r²SCAN run on NiCo7 (Fm-3m), (111)-oriented surface finished: surface energy = 2.3 J/m²
r²SCAN run on MnRhAs (P-62m) finished: interband ε2 (0.5 eV) = 30, interband ε2 (0.75 eV) = 50, interband ε2 (1 eV) = 38, interband ε2 (1.25 eV) = 23, interband ε2 (1.5 eV) = 21, interband ε2 (2 eV) = 17
r²SCAN run on SrC2O2N2 (strontium cyanate) (R3c) finished: spontaneous polarisation = 5.2 μC/cm², switching barrier upper bound = 26.3 meV/atom, polar well depth upper bound = 16.4 meV/atom, ideal switching field upper bound = 244 MV/cm, non-polar reference's energy above the crystal = 16.4 meV/atom
r²SCAN run on Ru2LaSb2 (I4/mmm), (101)-oriented surface, 4.1 Å film finished: density of states within about 0.2 eV of the Fermi level = 1.041 states/eV per atom
r2SCAN+rVV10 run on Ac2NCl3 (Ibam) finished: mean Bader charge (Ac) = 2.14 e, mean Bader charge (N) = -1.84 e, mean Bader charge (Cl) = -0.81 e
r2SCAN+rVV10 run on K6OI2Cl2 (C2/m) finished: electron density of states mass = 0.51 m_e, effective density of conduction states at 300 K = 9.2e+18 per cm³, distance to the next conduction band = 1.68 eV, hole density of states mass = 33 m_e, effective density of valence states at 300 K = 4.8e+21 per cm³, distance to the next valence band = 0.02 eV
r²SCAN run on Pd6VZr (P4/mmm) finished: resistivity times mean free path along worst axis = 27.2 ×10⁻¹⁶ Ω m², spin polarisation of current = 3 %
HSE run on CaB2ZrO6 (R-3c) (remark: without LO-TO splitting) finished: highest zone-center phonon = 1265 cm⁻¹